DFT results

| Formula | Method | Young contact angle θ_Y [deg] | Separation between the metal and substrate slabs [Å] |
|---|---|---|---|
| Pt₃Sn(111)–TiN(001) interface | r2SCAN+rVV10 | 75.5 | 2.44 |